DFT results

h-BN (space group P63/mmc, hexagonal), Sb(B); DD-RSH-CAM; emission width at 300 K (electron capture at charge +1): 0.67 eV
ordered ZnSnAs0.5P1.5 (space group C2, monoclinic), conduction-band electrons; r²SCAN + SOC; highest power factor over relaxation time (with a coefficient of at least 100 microvolt per K, 300 K): 1.1 ×10¹⁰ W/(m K² s); highest power factor over relaxation time (with a coefficient of at least 100 microvolt per K, 600 K): 51 ×10¹⁰ W/(m K² s)
MnAuTe2 (space group P21/m); r²SCAN+rVV10; plasma frequency: 2.57 eV; rms Fermi velocity: 4.80 ×10⁵ m/s; resistivity times mean free path: 38.1 ×10⁻¹⁶ Ω m²; lowest plasma frequency: 0.44 eV; highest plasma frequency: 3.32 eV; resistivity times mean free path along best axis: 22.3 ×10⁻¹⁶ Ω m²
Al7Nb6Pd16 (space group Fm-3m, cubic); DFT (LDA); computed band gap: 0.0 eV
MoCrAs3 (space group C2/m); DFT (r2SCAN); field gradient Vzz (Mo): 5.04 ×10²¹ V/m²; field gradient's asymmetry (Mo): 0.49; quadrupole coupling size (Mo): 2.68 MHz; highest NQR line (Mo): 0.771 MHz; field gradient Vzz (Cr): -3.52 ×10²¹ V/m²; field gradient's asymmetry (Cr): 0.36
Cl4MnNaTl (space group P21/m, monoclinic); r²SCAN+U+rVV10; field gradient Vzz (Na): -0.53 ×10²¹ V/m²; field gradient's asymmetry (Na): 0.43; quadrupole coupling size (Na): 1.34 MHz; highest NQR line (Na): 0.690 MHz; field gradient Vzz (Tl): -7.49 ×10²¹ V/m²; field gradient's asymmetry (Tl): 0.47
AgAlCu2Sc4 (space group R-3m, rhombohedral); DFT (r2SCAN); width of hyperbolic range: 0.00 eV; mean interband ε2 from 800 to 2500 nm: 20
triclinic In4Sn3O12(001)/indium monoselenide (0001) (P63/mmc) stack; r²SCAN+rVV10; work of separation: 0.319 J/m²; shortest distance across: 2.88 Å; interface dipole: 0.485 eV